When hexagonal BiHg2Hf4N3 [No. 187] is calculated with r²SCAN, the volume of the conventional unit cell is 166.1 Å³ and the number of formula units Z is 1.
We ran r²SCAN on tetragonal Mg2Rh5B2P [No. 127] and found that its volume of the unit cell is 247.2 Å³ and its number of atoms in the cell is 20.
When tetragonal AgHg2TlTe4 [No. 121] is calculated with LDA, the conventional cell volume (16 atoms) is 532.9 Å³.
We ran PET-OMat-S (machine-learned potential) on CsNaHgBi [R3m] and found that its unit cell volume (hexagonal axes, 12 atoms) is 550.7 Å³ and its volume per atom is 45.89 Å³.
When triclinic Sr4PtPd [No. 2] is calculated with HSE06, the unit-cell volume is 240.7 Å³ and the number of atoms in the cell is 6.
We ran HSEsol on tetragonal AuMg4 [No. 139] (remark: doubtful: it relaxed to a cell whose proportions differ from the given one's by over 8%) and found that its volume of the conventional unit cell (10 atoms) is 200.6 Å³.
When tetragonal Nb5Se4 [No. 87] is calculated with HSE06, the unit cell volume is 334.1 Å³ and the number of formula units Z is 2.
We ran rev-vdW-DF2 on rhombohedral H6SeSBr2 [No. 160] (remark: doubtful: it relaxed to a cell whose proportions differ from the given one's by over 8%) and found that its volume of the conventional unit cell (hexagonal axes, Z = 3) is 471.4 Å³ and its volume per atom is 15.71 Å³.
We ran HSE06 on monoclinic Cd3Zn3S4Se2 [No. 8] and found that its volume of the conventional unit cell (Z = 2) is 566.9 Å³.
We ran B1WC on rhombohedral PbLa2SnO6 [No. 146] and found that its unit-cell volume (hexagonal axes) is 475.2 Å³, its number of atoms in the cell is 30 and its volume per atom is 15.84 Å³.
When tetragonal HfWO5 [No. 107] is calculated with PBEsol, the unit cell volume is 268.6 Å³ and the number of formula units Z is 2.
When tetragonal AgCuHgSiS4 [No. 82] is calculated with r²SCAN, the unit-cell volume is 331.0 Å³ and the number of formula units Z is 2.
We ran HSE03 on La2AlGa [C2] and found that its unit cell volume is 231.9 Å³ and its number of formula units Z is 2.
When rhombohedral Ba2PI [No. 166] is calculated with HSE06, the conventional cell volume (hexagonal axes, Z = 3) is 488.5 Å³.
We ran r²SCAN on rhombohedral V3Fe3Si2 [No. 155] and found that its conventional cell volume (hexagonal axes, 24 atoms) is 284.9 Å³.
When tetragonal CsRbF4 [No. 141] is calculated with r²SCAN, the unit cell volume is 924.2 Å³, the number of formula units Z is 8 and the volume per atom is 19.25 Å³.
When rhombohedral Co4ZnSi3 [No. 146] is calculated with r²SCAN, the conventional cell volume (hexagonal axes, 24 atoms) is 263.3 Å³.
When monoclinic SbS2 [No. 12] is calculated with rev-vdW-DF2, the volume of the unit cell (12 atoms) is 306.6 Å³ and the volume per atom is 25.55 Å³.
We ran PET-OMAD-S (machine-learned potential) on tetragonal ScInN2 [No. 141] and found that its cell volume V is 190.4 Å³ and its number of formula units Z is 4.
We ran PBEsol on tetragonal Cu4Ni [No. 139] and found that its unit cell volume is 111.1 Å³, its number of formula units Z is 2 and its volume per atom is 11.11 Å³.
When orthorhombic BaLa2O4 [No. 62] is calculated with HSE06, the unit cell volume is 500.6 Å³ and the number of formula units Z is 4.
We ran MACE-MPA-0 (machine-learned potential) on tetragonal LaB5C [No. 99] and found that its cell volume is 69.36 Å³ and its number of atoms in the cell is 7.
When M'-YTaO4 [P2/c] is calculated with PBEsol, the volume of the unit cell is 145.1 Å³, the number of formula units Z is 2 and the volume per atom is 12.09 Å³.
We ran r²SCAN on CaLa3Sb2 [I4mm] and found that its cell volume is 391.8 Å³ and its number of formula units Z is 2.
We ran HSE06 on triclinic Mn2As3P5 [No. 1] and found that its cell volume V is 155.0 Å³, its number of formula units Z is 1 and its volume per atom is 15.50 Å³.
When cubic BaRu4As12 [No. 204] is calculated with PBE, the volume of the conventional unit cell is 645.3 Å³, the number of formula units Z is 2 and the volume per atom is 18.98 Å³.
When β-CoAl is calculated with PBE, the unit cell volume is 23.34 Å³ and the number of formula units Z is 1.
When tetragonal TaW5Mo4 [No. 123] is calculated with EAM (force field), the unit-cell volume (10 atoms) is 160.5 Å³ and the volume per atom is 16.05 Å³.
We ran HSE06+D3(BJ) on cinnabar (HgS) [P3221] and found that its conventional cell volume is 137.8 Å³, its number of formula units Z is 3 and its volume per atom is 22.97 Å³.
We ran r²SCAN on trigonal InB [No. 164] and found that its cell volume is 1365 Å³ and its number of atoms in the cell is 76.
When rhombohedral Mg4SSe3 [No. 160] is calculated with PET-OMat-S (machine-learned potential), the unit cell volume (hexagonal axes) is 623.2 Å³ and the number of formula units Z is 3.
When orthorhombic Be2GaGe2N5 [No. 36] is calculated with HSEsol, the cell volume V is 377.6 Å³ and the number of formula units Z is 4.